Formula & Space group & System & Theory & Remark & Result \\
\hline
β-plumbous oxide & Pbcm, No. 57 & Pm on the Pb site, at the allowed chemical potentials that minimize its formation energy & r2SCAN+rVV10 with HSE06 band edges & - & defect formation energy ΔH$_{D}$,q (q = 0, E$_{F}$ = E$_{V}$) 2.32 eV; defect formation energy ΔH$_{D}$,q (q = -1, E$_{F}$ = E$_{V}$) 5.37 eV \\
Zn$_{3}$TeSe$_{2}$ & Cc, No. 9 & vacant Te site, at the allowed chemical potentials that minimize its formation energy & r2SCAN+rVV10 with HSE06 band edges & - & defect formation energy ΔH$_{D}$,q (q = +2, E$_{F}$ = E$_{V}$) 0.33 eV; defect formation energy ΔH$_{D}$,q (q = +1, E$_{F}$ = E$_{V}$) 1.81 eV; defect formation energy ΔH$_{D}$,q (q = 0, E$_{F}$ = E$_{V}$) 2.38 eV \\
orthorhombic ZnSiN2 & Pna21 & interstitial N, in the growth that favours it most & r2SCAN with HSE06 band edges & - & defect formation energy ΔH$_{D}$,q (q = +3, E$_{F}$ = E$_{V}$) 3.09 eV; defect formation energy ΔH$_{D}$,q (q = +2, E$_{F}$ = E$_{V}$) 2.90 eV; defect formation energy ΔH$_{D}$,q (q = +1, E$_{F}$ = E$_{V}$) 3.82 eV; defect formation energy ΔH$_{D}$,q (q = 0, E$_{F}$ = E$_{V}$) 5.99 eV; defect formation energy ΔH$_{D}$,q (q = -1, E$_{F}$ = E$_{V}$) 8.91 eV; defect formation energy ΔH$_{D}$,q (q = -2, E$_{F}$ = E$_{V}$) 14.09 eV \\
SnAg$_{2}$BaSeS$_{3}$ & P1, No. 1 & vacant Sn site, at the allowed chemical potentials that minimize its formation energy & r2SCAN+rVV10 with HSE06 band edges & further charges may be stable & defect formation energy ΔH$_{D}$,q (q = -1, E$_{F}$ = E$_{V}$) 2.03 eV; defect formation energy ΔH$_{D}$,q (q = -2, E$_{F}$ = E$_{V}$) 2.16 eV; defect formation energy ΔH$_{D}$,q (q = -4, E$_{F}$ = E$_{V}$) 5.07 eV \\
B-ditantalum pentoxide & - & Mg interstitial defect, at the allowed chemical potentials that minimize its formation energy & r2SCAN with HSE06 band edges & further charges may be stable & defect formation energy ΔH$_{D}$,q (q = +2, E$_{F}$ = E$_{V}$) -7.02 eV \\
CdZnS$_{2}$ (cadmium zinc sulfide) & P-4m2, No. 115 & Ni on the Zn site, at the allowed chemical potentials that minimize its formation energy & r2SCAN with HSE06 band edges & - & defect formation energy ΔH$_{D}$,q (q = +2, E$_{F}$ = E$_{V}$) 0.97 eV; defect formation energy ΔH$_{D}$,q (q = +1, E$_{F}$ = E$_{V}$) 0.03 eV; defect formation energy ΔH$_{D}$,q (q = 0, E$_{F}$ = E$_{V}$) 0.45 eV; defect formation energy ΔH$_{D}$,q (q = -1, E$_{F}$ = E$_{V}$) 2.69 eV; defect formation energy ΔH$_{D}$,q (q = -2, E$_{F}$ = E$_{V}$) 6.20 eV \\
zinc-blende GeSi & F-43m & Cu on Ge's site, in the growth that favours it most & r2SCAN with HSE06 band edges & further charges may be stable & defect formation energy ΔH$_{D}$,q (q = 0, E$_{F}$ = E$_{V}$) 2.47 eV; defect formation energy ΔH$_{D}$,q (q = -1, E$_{F}$ = E$_{V}$) 2.50 eV; defect formation energy ΔH$_{D}$,q (q = -2, E$_{F}$ = E$_{V}$) 3.33 eV; defect formation energy ΔH$_{D}$,q (q = -3, E$_{F}$ = E$_{V}$) 4.53 eV \\
tetragonal silicon(IV) sulfide & - & S interstitial, at the allowed chemical potentials that minimize its formation energy & r2SCAN with HSE06 band edges & - & defect formation energy ΔH$_{D}$,q (q = +3, E$_{F}$ = E$_{V}$) 1.08 eV; defect formation energy ΔH$_{D}$,q (q = +2, E$_{F}$ = E$_{V}$) 0.12 eV; defect formation energy ΔH$_{D}$,q (q = +1, E$_{F}$ = E$_{V}$) 0.71 eV; defect formation energy ΔH$_{D}$,q (q = 0, E$_{F}$ = E$_{V}$) 1.36 eV; defect formation energy ΔH$_{D}$,q (q = -2, E$_{F}$ = E$_{V}$) 8.53 eV \\
SnGeO4 & Cmmm & Al on Sn's site, in the growth that favours it most & r2SCAN with HSE06 band edges & further charges may be stable & defect formation energy ΔH$_{D}$,q (q = -1, E$_{F}$ = E$_{V}$) 2.25 eV \\
K$_{3}$B$_{6}$O$_{10}$Br & R3m, No. 160 & Br interstitial, at the allowed chemical potentials that minimize its formation energy & r2SCAN with HSE06 band edges & - & defect formation energy ΔH$_{D}$,q (q = +1, E$_{F}$ = E$_{V}$) 1.06 eV; defect formation energy ΔH$_{D}$,q (q = 0, E$_{F}$ = E$_{V}$) 3.08 eV; defect formation energy ΔH$_{D}$,q (q = -1, E$_{F}$ = E$_{V}$) 6.05 eV \\
gallium monoarsenide & - & B on the As site, at the allowed chemical potentials that minimize its formation energy & r2SCAN with HSE06 band edges & further charges may be stable & defect formation energy ΔH$_{D}$,q (q = 0, E$_{F}$ = E$_{V}$) 2.70 eV; defect formation energy ΔH$_{D}$,q (q = -1, E$_{F}$ = E$_{V}$) 2.73 eV; defect formation energy ΔH$_{D}$,q (q = -2, E$_{F}$ = E$_{V}$) 2.85 eV \\
SnAg$_{2}$Te$_{2}$Se & Cmc2$_{1}$, No. 36 & Se antisite on the Te site, at the allowed chemical potentials that minimize its formation energy & r2SCAN+rVV10 with HSE06 band edges & - & defect formation energy ΔH$_{D}$,q (q = 0, E$_{F}$ = E$_{V}$) 0.05 eV \\
rutile germanium(IV) oxide & - & Sb on the Ge site, at the allowed chemical potentials that minimize its formation energy & r2SCAN with HSE06 band edges & further charges may be stable & defect formation energy ΔH$_{D}$,q (q = +1, E$_{F}$ = E$_{V}$) -1.99 eV; defect formation energy ΔH$_{D}$,q (q = 0, E$_{F}$ = E$_{V}$) 1.73 eV \\
copper silver sulfide & Pnma, No. 62 & vacant Cu site, at the allowed chemical potentials that minimize its formation energy & r2SCAN with HSE06 band edges & - & defect formation energy ΔH$_{D}$,q (q = 0, E$_{F}$ = E$_{V}$) 0.63 eV; defect formation energy ΔH$_{D}$,q (q = -1, E$_{F}$ = E$_{V}$) 0.67 eV \\
AuSbO3 & C2/m & interstitial H, in equilibrium with the phases into which the crystal would decompose & r2SCAN with HSE06 band edges & further charges may be stable; The perfect crystal gains by a distortion that a defect or a carrier set off in another calculation, so it is probably unstable at 0 K, and these numbers are for the undistorted form & defect formation energy ΔH$_{D}$,q (q = +1, E$_{F}$ = E$_{V}$) 0.93 eV \\
half-Heusler PtScSb & - & N on the Sb site, at the allowed chemical potentials that minimize its formation energy & r2SCAN with HSE06 band edges & further charges may be stable & defect formation energy ΔH$_{D}$,q (q = -1, E$_{F}$ = E$_{V}$) 5.47 eV; defect formation energy ΔH$_{D}$,q (q = -2, E$_{F}$ = E$_{V}$) 5.74 eV; defect formation energy ΔH$_{D}$,q (q = -3, E$_{F}$ = E$_{V}$) 6.20 eV; defect formation energy ΔH$_{D}$,q (q = -4, E$_{F}$ = E$_{V}$) 6.74 eV \\
MgGe2O5 & P-1 & Ge vacancy, site 2i at 0.31 0.68 0.76, in the growth that favours it most & r2SCAN with HSE06 band edges & further charges may be stable & defect formation energy ΔH$_{D}$,q (q = +2, E$_{F}$ = E$_{V}$) 2.63 eV; defect formation energy ΔH$_{D}$,q (q = +1, E$_{F}$ = E$_{V}$) 4.17 eV; defect formation energy ΔH$_{D}$,q (q = 0, E$_{F}$ = E$_{V}$) 5.84 eV; defect formation energy ΔH$_{D}$,q (q = -1, E$_{F}$ = E$_{V}$) 8.59 eV; defect formation energy ΔH$_{D}$,q (q = -2, E$_{F}$ = E$_{V}$) 10.91 eV; defect formation energy ΔH$_{D}$,q (q = -3, E$_{F}$ = E$_{V}$) 13.26 eV \\
Sn2O(SO4) & P-421c & Li on Sn's site, site 8e at 0.02 0.29 0.76, in the growth that favours it most & r2SCAN with HSE06 band edges & - & defect formation energy ΔH$_{D}$,q (q = +1, E$_{F}$ = E$_{V}$) -0.71 eV; defect formation energy ΔH$_{D}$,q (q = -1, E$_{F}$ = E$_{V}$) 1.64 eV \\
ZnCdGe$_{2}$P$_{4}$ & I-4, No. 82 & vacant Zn site, at the allowed chemical potentials that minimize its formation energy & r2SCAN with HSE06 band edges & further charges may be stable & defect formation energy ΔH$_{D}$,q (q = +4, E$_{F}$ = E$_{V}$) 2.05 eV; defect formation energy ΔH$_{D}$,q (q = +3, E$_{F}$ = E$_{V}$) 2.01 eV; defect formation energy ΔH$_{D}$,q (q = +2, E$_{F}$ = E$_{V}$) 1.46 eV; defect formation energy ΔH$_{D}$,q (q = +1, E$_{F}$ = E$_{V}$) 1.73 eV; defect formation energy ΔH$_{D}$,q (q = 0, E$_{F}$ = E$_{V}$) 2.18 eV; defect formation energy ΔH$_{D}$,q (q = -2, E$_{F}$ = E$_{V}$) 3.17 eV \\
CaSnO3 & Pnma & Sn vacancy, in the growth that favours it most & r2SCAN with HSE06 band edges & - & defect formation energy ΔH$_{D}$,q (q = +4, E$_{F}$ = E$_{V}$) 1.33 eV; defect formation energy ΔH$_{D}$,q (q = +3, E$_{F}$ = E$_{V}$) 2.65 eV; defect formation energy ΔH$_{D}$,q (q = 0, E$_{F}$ = E$_{V}$) 7.09 eV; defect formation energy ΔH$_{D}$,q (q = -3, E$_{F}$ = E$_{V}$) 13.30 eV; defect formation energy ΔH$_{D}$,q (q = -4, E$_{F}$ = E$_{V}$) 15.81 eV \\
Cu$_{2}$TiSe$_{3}$ (copper titanium selenide) & C2/m, No. 12 & Ti interstitial, at the allowed chemical potentials that minimize its formation energy & r2SCAN with HSE06 band edges & further charges may be stable & defect formation energy ΔH$_{D}$,q (q = +4, E$_{F}$ = E$_{V}$) 0.58 eV; defect formation energy ΔH$_{D}$,q (q = +3, E$_{F}$ = E$_{V}$) 0.43 eV \\
C40 chromium disilicide & - & B on the Si site, at the allowed chemical potentials that minimize its formation energy & r2SCAN with HSE06 band edges & further charges may be stable & defect formation energy ΔH$_{D}$,q (q = -1, E$_{F}$ = E$_{V}$) 1.64 eV \\
6H-SiC & P63mc & N on C's site, site 2a at 0 0 0.37, in the growth that favours it most & r2SCAN with HSE06 band edges & further charges may be stable & defect formation energy ΔH$_{D}$,q (q = +1, E$_{F}$ = E$_{V}$) -1.28 eV; defect formation energy ΔH$_{D}$,q (q = 0, E$_{F}$ = E$_{V}$) 1.56 eV \\
Ba3P2Se8 & P21/c & Ba vacancy, site 4e at 0.42 0.52 0.33, in the growth that favours it most & r2SCAN+rVV10 with HSE06 band edges & further charges may be stable & defect formation energy ΔH$_{D}$,q (q = +2, E$_{F}$ = E$_{V}$) 1.61 eV; defect formation energy ΔH$_{D}$,q (q = 0, E$_{F}$ = E$_{V}$) 2.16 eV; defect formation energy ΔH$_{D}$,q (q = -1, E$_{F}$ = E$_{V}$) 2.59 eV; defect formation energy ΔH$_{D}$,q (q = -2, E$_{F}$ = E$_{V}$) 3.27 eV \\
chalcopyrite BeSnAs2 & I-42d & As vacancy, in the growth that favours it most & r2SCAN with HSE06 band edges & - & defect formation energy ΔH$_{D}$,q (q = +1, E$_{F}$ = E$_{V}$) 1.35 eV; defect formation energy ΔH$_{D}$,q (q = 0, E$_{F}$ = E$_{V}$) 1.65 eV; defect formation energy ΔH$_{D}$,q (q = -1, E$_{F}$ = E$_{V}$) 2.37 eV \\
BaGaAlTe4 & P4/nbm & F on Te's site, in the growth that favours it most & r2SCAN+rVV10 with HSE06 band edges & - & defect formation energy ΔH$_{D}$,q (q = +1, E$_{F}$ = E$_{V}$) 0.75 eV; defect formation energy ΔH$_{D}$,q (q = -1, E$_{F}$ = E$_{V}$) 3.42 eV \\
Mg$_{2}$CdS$_{3}$ (magnesium cadmium sulfide) & Fdd2, No. 43 & Mg interstitial, at the allowed chemical potentials that minimize its formation energy & r2SCAN with HSE06 band edges & further charges may be stable & defect formation energy ΔH$_{D}$,q (q = +2, E$_{F}$ = E$_{V}$) -2.40 eV \\
Hf$_{2}$ON$_{2}$ & P1, No. 1 & vacant N site, lattice site 1a (0.98 0.2 0.92), growth environment most favourable for its incorporation & r2SCAN with HSE06 band edges & further charges may be stable & defect formation energy ΔH$_{D}$,q (q = +3, E$_{F}$ = E$_{V}$) -3.19 eV; defect formation energy ΔH$_{D}$,q (q = +2, E$_{F}$ = E$_{V}$) -1.94 eV \\
HgCd$_{7}$Te$_{8}$ (mercury cadmium telluride) & F-43m, No. 216 & N on the Te site, 16e site, x = 0.38, y = 0.38, z = 0.38, in the growth limit that most favours the defect & r2SCAN+rVV10 with HSE06 band edges & - & defect formation energy ΔH$_{D}$,q (q = +1, E$_{F}$ = E$_{V}$) 4.83 eV; defect formation energy ΔH$_{D}$,q (q = 0, E$_{F}$ = E$_{V}$) 4.14 eV; defect formation energy ΔH$_{D}$,q (q = -1, E$_{F}$ = E$_{V}$) 4.20 eV \\
MgZn$_{4}$O$_{5}$ (magnesium zinc oxide) & P3m1, No. 156 & N on the O site, Wyckoff 1b, x = 1/3, y = 2/3, z = 0.42, at the chemical potential limit most favourable to the defect & r2SCAN with HSE06 band edges & - & defect formation energy ΔH$_{D}$,q (q = +1, E$_{F}$ = E$_{V}$) 2.42 eV; defect formation energy ΔH$_{D}$,q (q = 0, E$_{F}$ = E$_{V}$) 2.34 eV; defect formation energy ΔH$_{D}$,q (q = -1, E$_{F}$ = E$_{V}$) 3.95 eV \\
ceria (ceric oxide) & Fm-3m, No. 225 & Fe on the Ce site, at the allowed chemical potentials that minimize its formation energy & r2SCAN with HSE06 band edges & further charges may be stable & defect formation energy ΔH$_{D}$,q (q = 0, E$_{F}$ = E$_{V}$) 3.35 eV; defect formation energy ΔH$_{D}$,q (q = -1, E$_{F}$ = E$_{V}$) 4.78 eV \\
pectolite (NaCa$_{2}$Si$_{3}$O$_{9}$H) & - & Si interstitial, at the allowed chemical potentials that minimize its formation energy & r2SCAN with HSE06 band edges & - & defect formation energy ΔH$_{D}$,q (q = +4, E$_{F}$ = E$_{V}$) -4.89 eV; defect formation energy ΔH$_{D}$,q (q = +2, E$_{F}$ = E$_{V}$) 1.11 eV; defect formation energy ΔH$_{D}$,q (q = +1, E$_{F}$ = E$_{V}$) 5.67 eV; defect formation energy ΔH$_{D}$,q (q = 0, E$_{F}$ = E$_{V}$) 10.24 eV; defect formation energy ΔH$_{D}$,q (q = -1, E$_{F}$ = E$_{V}$) 15.05 eV \\